Calculated properties

- ScPSe3S (P-1), F on Se's site, site 2i at 0.12 0.54 0.79: r2SCAN+rVV10 with HSE06 band edges zero-phonon energy for hole capture at a centre of charge 0 1.02 eV, relaxation energy for hole capture in charge state 0 0.80 eV, mean energy of the phonons coupled to hole capture by a centre of charge 0 14 meV, lower limit of the Huang-Rhys parameter for hole capture at q = 0 56.8, classical energy barrier for hole capture by multiphonon emission at charge 0 0.02 eV
- RuAsP (Pmn2₁), Ru vacancy (V_Ru): r2SCAN with HSE06 band edges (remark: further charges may be stable) zero-phonon energy for hole capture at a centre of charge -1 0.75 eV, relaxation energy for hole capture in charge state -1 0.11 eV, Eem (radiative h⁺ capture, initial charge -1) 0.65 eV, emission linewidth at 300 K for hole capture by the -1 charge state 0.18 eV
- La₂MgZnTe₅ (Cmc2₁), Zn vacancy (V_Zn): r2SCAN+rVV10 with HSE06 band edges (remark: further charges may be stable) zero-phonon line (ZPL) for electron capture at q = 0 0.70 eV, lattice relaxation energy for electron capture by the 0 charge state 0.56 eV, average phonon energy for electron capture in charge state 0 12 meV, lower limit on the Huang–Rhys factor for electron capture by a center of charge 0 46.6, configuration-coordinate crossing-point barrier for electron capture by the 0 charge state 0.01 eV
- orthorhombic LaScO3 (Pnma), O vacancy, site 4c at 0.47 0.25 0.6: r2SCAN with HSE06 band edges (remark: further charges may be stable) zero-phonon energy for hole capture at a centre of charge +1 3.19 eV, relaxation energy for hole capture in charge state +1 0.83 eV, mean energy of the phonons coupled to hole capture by a centre of charge +1 54 meV, lower limit of the Huang-Rhys parameter for hole capture at q = +1 15.3, classical energy barrier for hole capture by multiphonon emission at charge +1 1.67 eV, Eem (radiative h⁺ capture, initial charge +1) 2.36 eV
- Li5La5Si4N12 (P-4b2), Si vacancy: r2SCAN with HSE06 band edges zero-phonon line (ZPL) for electron capture at q = +2 1.88 eV, lattice relaxation energy for electron capture by the +2 charge state 0.71 eV, average phonon energy for electron capture in charge state +2 89 meV, lower limit on the Huang–Rhys factor for electron capture by a center of charge +2 8.1, configuration-coordinate crossing-point barrier for electron capture by the +2 charge state 0.48 eV, luminescence peak if a centre of charge +2 captures an electron radiatively 1.17 eV
- Na₃Sn₂ClF₆ (R3̄c), F vacancy (V_F): r2SCAN with HSE06 band edges zero-phonon energy for hole capture at a centre of charge 0 2.47 eV, relaxation energy for hole capture in charge state 0 1.20 eV, mean energy of the phonons coupled to hole capture by a centre of charge 0 36 meV, lower limit of the Huang-Rhys parameter for hole capture at q = 0 33.6, classical energy barrier for hole capture by multiphonon emission at charge 0 0.34 eV, Eem (radiative h⁺ capture, initial charge 0) 1.27 eV
- Ra₂SrSe₃ (P3̄m1), Li substitutional on Sr (Li_Sr): r2SCAN+rVV10 with HSE06 band edges (remark: further charges may be stable) zero-phonon line (ZPL) for electron capture at q = 0 2.22 eV, lattice relaxation energy for electron capture by the 0 charge state 0.50 eV, average phonon energy for electron capture in charge state 0 17 meV, lower limit on the Huang–Rhys factor for electron capture by a center of charge 0 29.9, configuration-coordinate crossing-point barrier for electron capture by the 0 charge state 1.47 eV, luminescence peak if a centre of charge 0 captures an electron radiatively 1.72 eV
- SrZnAsF (P4/nmm), O substitutional on As (O_As): r2SCAN with HSE06 band edges (remark: further charges may be stable) zero-phonon energy for hole capture at a centre of charge -1 0.95 eV, classical energy barrier for hole capture by multiphonon emission at charge -1 0.06 eV
- Sr₂Ti₃O₈ (C2/m), Cr substitutional on Ti (Cr_Ti), 4h site at (0, 0.27, 0.5): r2SCAN with HSE06 band edges zero-phonon energy for hole capture at a centre of charge -1 2.32 eV, relaxation energy for hole capture in charge state -1 1.07 eV, mean energy of the phonons coupled to hole capture by a centre of charge -1 65 meV, lower limit of the Huang-Rhys parameter for hole capture at q = -1 16.4, classical energy barrier for hole capture by multiphonon emission at charge -1 0.36 eV, Eem (radiative h⁺ capture, initial charge -1) 1.25 eV
- CaPdP₂O₇ (Imma), Cl substitutional on O (Cl_O), Wyckoff 16j, x = 0.22, y = 0.14, z = 0.44: r2SCAN with HSE06 band edges zero-phonon line (ZPL) for electron capture at q = +1 1.34 eV, lattice relaxation energy for electron capture by the +1 charge state 0.65 eV, configuration-coordinate crossing-point barrier for electron capture by the +1 charge state 0.18 eV, luminescence peak if a centre of charge +1 captures an electron radiatively 0.69 eV
- ilmenite-type zinc metastannate (R3̄), Zn vacancy (V_Zn): r2SCAN with HSE06 band edges zero-phonon line (ZPL) for electron capture at q = -1 1.93 eV, lattice relaxation energy for electron capture by the -1 charge state 1.03 eV, average phonon energy for electron capture in charge state -1 54 meV, lower limit on the Huang–Rhys factor for electron capture by a center of charge -1 19.1, configuration-coordinate crossing-point barrier for electron capture by the -1 charge state 0.20 eV, luminescence peak if a centre of charge -1 captures an electron radiatively 0.91 eV
- zircon-type ZrSiO₄, Al substitutional on Zr (Al_Zr): r2SCAN with HSE06 band edges zero-phonon line (ZPL) for electron capture at q = 0 5.19 eV, lattice relaxation energy for electron capture by the 0 charge state 1.20 eV, average phonon energy for electron capture in charge state 0 75 meV, lower limit on the Huang–Rhys factor for electron capture by a center of charge 0 16.0, configuration-coordinate crossing-point barrier for electron capture by the 0 charge state 3.32 eV, luminescence peak if a centre of charge 0 captures an electron radiatively 3.99 eV